- CuCd₂GaTe₄ (I-42m), at T = 300 K: r2SCAN+rVV10 lattice thermal conductivity (a) 4.5 W/(m K), lattice thermal conductivity (b) 4.5 W/(m K), lattice thermal conductivity (c) 3.8 W/(m K)
- Y4N2Se2S (C2/m), at 300 K: r2SCAN lattice thermal conductivity 6.3 W/(m K), isotopically pure lattice thermal conductivity 6.4 W/(m K), lattice thermal conductivity in 100 nm grains 4.1 W/(m K), lattice thermal diffusivity 3.9 mm²/s, isochoric heat capacity 1.63 MJ/(m³ K), heat capacity weighted anharmonic linewidth percent of frequency 1.1
- sodium manganese silicate (Pc), at T = 300 K: r2SCAN+U lattice thermal conductivity (a) 4.9 W/(m K), lattice thermal conductivity (b) 3.9 W/(m K), lattice thermal conductivity (c) 5.2 W/(m K)
- BaV2(P2O7)2 (P-1), at 600 K: r2SCAN+U lattice thermal conductivity 1.9 W/(m K), isotopically pure lattice thermal conductivity 1.9 W/(m K), lattice thermal conductivity in 100 nm grains 1.7 W/(m K), lattice thermal diffusivity 0.73 mm²/s, isochoric heat capacity 2.61 MJ/(m³ K), heat capacity weighted anharmonic linewidth percent of frequency 3.4
- Sr₂FeO₃Cl (P4/nmm), at T = 300 K: r2SCAN+U lattice thermal conductivity 3.9 W/(m K), isotopically pure lattice thermal conductivity 4.0 W/(m K), lattice thermal conductivity in 100 nm grains 3.1 W/(m K), lattice thermal diffusivity 1.8 mm²/s, isochoric heat capacity 2.25 MJ/(m³ K), heat capacity weighted anharmonic linewidth percent of frequency 2.8
- Cu₂HgSiTe₂S₂ (C2), at T = 300 K: r2SCAN lattice thermal conductivity (a) 1.1 W/(m K), lattice thermal conductivity (b) 1.4 W/(m K), lattice thermal conductivity (c) 1.4 W/(m K)
- CsYHgSe₃ (Cmcm), at T = 300 K: r2SCAN+rVV10 lattice thermal conductivity 1.1 W/(m K), isotopically pure lattice thermal conductivity 1.1 W/(m K), lattice thermal conductivity in 100 nm grains 0.86 W/(m K), lattice thermal diffusivity 0.82 mm²/s, isochoric heat capacity 1.30 MJ/(m³ K), heat capacity weighted anharmonic linewidth percent of frequency 3.1
- CoGaCrO4 (P4122), at 600 K: r2SCAN+U lattice thermal conductivity (a) 11 W/(m K), lattice thermal conductivity (b) 11 W/(m K), lattice thermal conductivity (c) 12 W/(m K)
- Pt2SeS3 (C2/m), at 600 K: r2SCAN+rVV10 lattice thermal conductivity (a) 17 W/(m K), lattice thermal conductivity (b) 49 W/(m K), lattice thermal conductivity (c) 38 W/(m K)
- Au2O3 (Fdd2), at 300 K: r2SCAN lattice thermal conductivity (a) 51 W/(m K), lattice thermal conductivity (b) 38 W/(m K), lattice thermal conductivity (c) 19 W/(m K)
- Li₁₀Zn₄O₉ (P4₂/nmc), at T = 300 K: r2SCAN lattice thermal conductivity (a) 5.1 W/(m K), lattice thermal conductivity (b) 5.1 W/(m K), lattice thermal conductivity (c) 6.8 W/(m K)
- BaCo2Si2O7 (C2/c), at 300 K: r2SCAN+U lattice thermal conductivity (a) 1.3 W/(m K), lattice thermal conductivity (b) 1.8 W/(m K), lattice thermal conductivity (c) 2.0 W/(m K)
- WSe2 (P63mc), at 300 K: r2SCAN+rVV10 lattice thermal conductivity 38 W/(m K), isotopically pure lattice thermal conductivity 41 W/(m K), lattice thermal conductivity in 100 nm grains 15 W/(m K), lattice thermal diffusivity 21 mm²/s, isochoric heat capacity 1.84 MJ/(m³ K), heat capacity weighted anharmonic linewidth percent of frequency 0.22 [observed: WSe2 (phase not stated): thermal conductivity = 0.05 W/(m K) (along c, record low value, not typical of bulk crystal)]
- cubic tantalum carbide, at T = 600 K: r2SCAN (remark: metallic, and in good metals electrons carry most of the heat; by r2SCAN, their part is 38 W/(m K) at 300 K; the lattice part leaves out scattering by electrons, so may be too high) lattice thermal conductivity 42 W/(m K), isotopically pure lattice thermal conductivity 43 W/(m K), lattice thermal conductivity in 100 nm grains 23 W/(m K), lattice thermal diffusivity 12 mm²/s, isochoric heat capacity 3.42 MJ/(m³ K), heat capacity weighted anharmonic linewidth percent of frequency 0.97
- Ba2SrTe3 (P-3m1), at 300 K: r2SCAN+rVV10 lattice thermal conductivity 6.4 W/(m K), isotopically pure lattice thermal conductivity 6.6 W/(m K), lattice thermal conductivity in 100 nm grains 4.6 W/(m K), lattice thermal diffusivity 6.5 mm²/s, isochoric heat capacity 0.99 MJ/(m³ K), heat capacity weighted anharmonic linewidth percent of frequency 0.88
- SrCa2S3 (P-3m1), at 300 K: r2SCAN lattice thermal conductivity (a) 9.9 W/(m K), lattice thermal conductivity (b) 9.9 W/(m K), lattice thermal conductivity (c) 7.2 W/(m K)